First-principles data

1. hexagonal ZrGe (zirconium monogermanide) (P6₃/mmc, hexagonal): TM E_f -0.64 eV per atom
2. hexagonal Sn₃Zn₂Ba (P6/mmm, hexagonal): SevenNet-0 (machine-learned potential) min. optical phonon freq. at Γ (imag. as negative) -30.72 cm^-1
3. cubic AcS (Fm3̄m, cubic): r2SCAN+rVV10 ρ_calc 7.68 g/cm^3, E_hull (compound itself excluded from the hull) -103 meV atom⁻¹, E_coh per atom 5.79 eV per atom, density of states at the Fermi level 0.53 per eV per atom
4. hexagonal Au₂La₃Sb₃ (P6₃/mmc, hexagonal): r2SCAN+rVV10 (remark: metallic, and in good metals electrons carry most of the heat) Pugh ratio (K/G) 1.85, longitudinal acoustic velocity 3.75 km s⁻¹, transverse acoustic velocity 2.10 km s⁻¹, average sound velocity 2.34 km s⁻¹, ΘD 228 K, lower limit of lattice thermal conductivity 0.47 W m-1 K-1
5. GaAsSb (Sb content 37.5%)/InGaAs (In content 81.25%) heterostructure, coherently strained to (001)-oriented InP: HSE06+SOC electron barrier from the first layer into the second layer -0.477 eV, hole barrier from the first layer into the second layer 0.262 eV, calculated band gap Eg of the first layer 0.637 eV, calculated band gap Eg of the second layer 0.421 eV
6. tetragonal InFrH₄ (I4₁/amd, tetragonal): r²SCAN energy above hull (E_hull) 0.0 meV atom⁻¹, ρ_calc 4.33 g/cm^3, formation energy with SOC -0.130 eV per atom
7. orthorhombic AlAgTeSe (I2₁2₁2₁, orthorhombic): r2SCAN+rVV10 C11 67.7 GPa, C12 44.9 GPa, C13 45.9 GPa, C22 72.4 GPa, C23 47.8 GPa, C33 62.9 GPa
8. monoclinic SnIn₄Co₂Zr₄ (P2/m, monoclinic): r²SCAN C46 1.7 GPa
9. monoclinic Sn₅As₄Se (C2/m, monoclinic), Mössbauer signal from 119Sn nuclei: r²SCAN mean IS (vs. CaSnO₃ or SnO₂) 2.73 mm/s
10. IrAsTe (Pca21), -0.75% uniaxial strain along [010]: r²SCAN hole eff. mass (directional harmonic avg.) 0.342 m_0, median of the energy distribution of optical transitions 3.745 eV, E_strain 1.063 meV atom⁻¹, uniaxial stress σ (positive in tension) -2.256 GPa
11. MgCuSn2P4 (I-4): r²SCAN Fermi-level density of states 0.45 per eV per atom
12. MoNSeO7 (P-1): r2SCAN+rVV10 net magnetic moment μ 0.00 μB/atom
13. β-tellurium monoiodide: r2SCAN+SOC (remark: The undoped crystal's own electrons and holes change the coefficient by 10 μV/K or more up to 10¹⁸ per cm³ at 600 K and up to 10¹⁹ at 900 K, and the second set's often at heavier doping and lower temperature too. Those values, of which some even have their sign reversed, hang on the gap, and on giving electrons and holes the same relaxation time. r2SCAN usually makes a gap too narrow) Seebeck coefficient S of the undoped material in its most conductive direction at 600 K -580 μV K⁻¹, Seebeck coefficient S of the undoped material in its most conductive direction at 900 K -407 μV K⁻¹, intrinsic Seebeck coefficient along the second most conductive axis at 600 K -314 μV K⁻¹, intrinsic Seebeck coefficient along the second most conductive axis at 900 K -261 μV K⁻¹, S (undoped, third-best conducting axis, 600 K) 726 μV K⁻¹, S (undoped, third-best conducting axis, 900 K) 520 μV K⁻¹
14. rhombohedral Ag₃NaCs₂F₁₂ (R3̄, rhombohedral): r²SCAN in-plane (ab) electron effective mass 47 m_0, me* along c 33 m_0
15. tetragonal Pt₂BaS₃ (P4₁2₁2, tetragonal): r²SCAN highest phonon frequency ω_max 446 cm^-1, centroid of the phonon DOS 200 cm^-1, ΘD from the first moment of the phonon DOS 383 K, widest phononic band gap 118 cm^-1, zero-point energy (ZPE) 37.2 meV atom⁻¹, cV(298 K) 0.216 J g⁻¹ K⁻¹
16. wurtzite zinc sulphide, point defect S(Zn): r2SCAN with HSE06 band edges (+2/+1) CTL above the VBM 0.21 eV, (+2/+1) CTL below the CBM 3.22 eV, (+1/0) CTL above the VBM 0.65 eV, donor ionization energy (+1/0) 2.79 eV, acceptor ionization energy (0/-1) 1.95 eV, (0/-1) CTL below the CBM 1.48 eV
17. tetragonal Zn₂Zr₅Sb (I4/mcm, tetragonal): r²SCAN Js 0.31 T, spin polarization P at the Fermi energy -22 %
18. Na6WP4 (P63mc): derived from AMSET without the carriers' screening of phonons (r2SCAN's bands fitted to HSE06's, with spin-orbit coupling), and from the phonons' Boltzmann equation (r2SCAN) dimensionless figure of merit at 600 K, optimized over hole concentration, with the phonon thermal conductivity scaled from 300 K 0.249
19. IrRe/HfO₂ interface: r²SCAN (remark: a learned potential made the glass; this method failed a lab check: effective work function on HfO₂) gate electrode EWF 4.543 eV
20. Sc4Al3Ge (Pmm2): r²SCAN optical reflectivity R at 450 nm 44 %, optical reflectivity R at 550 nm 43 %, optical reflectivity R at 633 nm 47 %, optical reflectivity R at 650 nm 47 %
21. monoclinic Re₂ThK₂N₆ (C2/m, monoclinic): r²SCAN electron occupation of the 3p subshell per potassium atom 6.0, centre of gravity of the occupied K 3p states with respect to the top of the valence band -12.88 eV, electron occupation of the 6d subshell per thorium atom 1.5, centre of gravity of the occupied Th 6d states with respect to the top of the valence band -2.95 eV, electron occupation of the 5f subshell per thorium atom 0.6, centre of gravity of the occupied Th 5f states with respect to the top of the valence band -1.69 eV
22. orthorhombic CuYBaTe₂S (Cmcm, orthorhombic): r2SCAN+rVV10 shifted to the HSE06 gap refractive index at 589 nm for light polarized along a 3.10, refractive index along the b axis at 589 nm 3.17, refractive index for 589 nm light polarised parallel to the c-axis 2.98
23. orthorhombic CoFeGe₄ (Cmmm, orthorhombic): r²SCAN E_f 0.11 eV per atom
24. cubic SrSnO3 (Pm-3m), holes: HSE06+SOC thermopower at 600 K for a doping level of 1e+18 cm⁻³ 796 μV K⁻¹, thermopower at 600 K for a doping level of 1e+19 cm⁻³ 598 μV K⁻¹, thermopower at 600 K for a doping level of 1e+20 cm⁻³ 400 μV K⁻¹, thermopower at 600 K for a doping level of 1e+21 cm⁻³ 206 μV K⁻¹